Calculated properties

r²SCAN+rVV10 with HSE06 band edges gives an AlGaAs2(112) [zincblende (110)]/SnSe2(0001) heterostructure a valence offset (film less substrate) of 0.363 eV and a conduction offset (film less substrate) of 0.844 eV.

HSE06 hybrid DFT gives P-4m2 Ga2AsP(001) [zincblende (100)] on F-43m ZnS(100), fit 2 (remark: not checked against measurements) a valence offset (film less substrate) of 1.09 eV and a conduction offset (film less substrate) of -0.55 eV.

r²SCAN+rVV10 predicts that an InGaAs2(112) [zincblende (110)]/CuInSe2(110) heterostructure, fit 2 (remark: not checked against measurements) has a valence offset (film less substrate) of -0.05 eV and a conduction offset (film less substrate) of 0.17 eV.

r²SCAN+rVV10 with HSE06 band edges predicts that a cubic ZnS(100)/Cu2HgGeS4(001) heterostructure has a valence offset (film less substrate) of -0.21 eV and a conduction offset (film less substrate) of 2.12 eV.